Computed values

## C13H11CoNO6 in P-1
r²SCAN+rVV10 results
effective mass of electrons: 24.00 m₀

## InCrO4 in Cmcm
r²SCAN+U results
effective mass of electrons: 5.60 m₀

## NaGaGeO4 in I-4
PBEsol+D3(BJ) results
remark: doubtful: it relaxed to a cell whose proportions differ from the given one's by over 8%
effective mass of electrons: 0.39 m₀

## USb2O6 in C2/m
DFT (LDA) results
remark: doubtful: the result may have an error that comes from the set-up or the analysis
effective mass of electrons: 6.72 m₀

## SrSb2HfO6 in R3
DFT-r2SCAN results
effective mass of electrons: 0.79 m₀

## MgZnSi2O6 in C2/c
DFT-PBEsol results
effective mass of electrons: 0.45 m₀

## C2H8N4O6Zn in P-1
r²SCAN+rVV10 results
effective mass of electrons: 13.00 m₀

## BiIn4Sb3O16 in P-1, carriers: electrons
HSE06 with spin-orbit coupling where it matters, over all directions results
effective mass of electrons: 0.26 m₀

## Ag2In2TeSe3 in C2
DFT-HSE06 results
effective mass of electrons: 0.09 m₀

## KMnAs in P4/nmm
r²SCAN+rVV10 results
effective mass of electrons: 1.40 m₀

## C30H18 in C2/c, at 8 GPa
non-SCC DFTB+LJ (tight binding) results
effective mass of electrons: 2.22 m₀

## ZnSe3O9 in Cc
DFT-r2SCAN results
effective mass of electrons: 1.80 m₀

## YAg2ScO4 in P-3m1
DFT-r2SCAN results
effective mass of electrons: 0.63 m₀

## CsKCAs2 in Cm, 1 + 1 superlattice
DFT-r2SCAN results
remark: doubtful
effective mass of electrons: 0.95 m₀

## TlBiO2 in C2/c
r²SCAN+rVV10 results
effective mass of electrons: 0.33 m₀

## Mg2BeO3 in Cc
r²SCAN+D3(BJ)-ATM results
effective mass of electrons: 0.40 m₀

## ScSeCl7 in P1
r²SCAN+D3(BJ) results
remark: doubtful
effective mass of electrons: 3.71 m₀

## Li3CaReN3 in R-3
DFT-r2SCAN results
effective mass of electrons: 1.00 m₀

## CsKH4N2 in Pm
rMS-RPBEl results
effective mass of electrons: 0.47 m₀

## RbCoNbSe3 in P21/m
DFT-r2SCAN results
effective mass of electrons: 0.73 m₀

## C28H29ClCuN3O4 in P1
r²SCAN+rVV10 results
effective mass of electrons: 6.00 m₀

## barium gallate in Cc
DFT-r2SCAN results
effective mass of electrons: 0.40 m₀

## GdO(IO3) in Pca21
r²SCAN+rVV10 results
effective mass of electrons: 0.96 m₀

## KYbBr3 in Pm-3m, under biaxial strain of +0.75% in the (111) plane
GAM results
effective mass of electrons: 0.36 m₀

## BeSnAsP in I212121
DFT-r2SCAN results
effective mass of electrons: 0.34 m₀

## CdZnSnO4 in Imma
DFT-PBEsol results
effective mass of electrons: 0.18 m₀

## Cs2CaIBr3 in Immm
r²SCAN+rVV10 results
effective mass of electrons: 0.41 m₀

## Sr2GeN2F2 in P-3m1
r²SCAN+D3(BJ) results
effective mass of electrons: 0.68 m₀

## NaCu2AuCl8 in P2/m
r²SCAN+rVV10 results
effective mass of electrons: 15.00 m₀

## LaInS2 in R-3m
DFT-HSE06 results
effective mass of electrons: 1.15 m₀

## AgBiSeS in P63mc
r²SCAN+rVV10 results
effective mass of electrons: 0.19 m₀

## zirconium trisulfide in P21/m
r²SCAN+rVV10 results
effective mass of electrons: 0.83 m₀